Computed values

* Zr$_{6}$Mn$_{6}$CuZn$_{16}$ intermetallic (No. 225): PBE (remark: another spin order may be lower) total spin moment 16.0 μB per formula unit
* Cu3Si (Pmmn): PBEsol total spin moment 0.00 μB per formula unit
* La$_{6}$RhZn$_{2}$ intermetallic (No. 189): r2SCAN total spin moment 0.34 μB per formula unit
* CaAgTe$_{2}$ (calcium silver telluride) (No. 14): r2SCAN total spin moment 0.00 μB per formula unit